{"compound": "triclinic SiAsS", "space_group": "P-1", "system": "nanosheet, number of layers: 1", "method": "HSE06+D3", "cleavage energy [J m⁻²]": 0.2}